Computed values

Calculations on ZrCr2MnO8 (Cm, #8) with GGA-PBEsol (remark: another spin order may be lower) yield a magnetic moment of 7.00 μB/formula unit.